Calculated properties

When Eu2O3 (Ia-3) is measured, the density is 7.42 g/cm³ (approximate). When Eu2O3 (monoclinic, C2/m) is measured, the cohesive energy is 5.69 eV per atom (atomization enthalpy at 298 K, thermochemical cycle). r2SCAN predicts that hexagonal Eu<sub>2</sub>O<sub>3</sub> has a distance to the convex hull of 26 meV/atom, an atomization energy per atom of 5.69 eV per atom and a density of 8.15 g/cm3.